Calculations on olivine-type calcium thiosilicate with r2SCAN meta-GGA yield a formation enthalpy of -1.77 eV/atom.